HISS+SOC gives trigonal NiAuAgSb in P3m1, trigonal a unit cell volume (4 atoms) of 72.11 Å³ and a volume per atom of 18.03 Å³.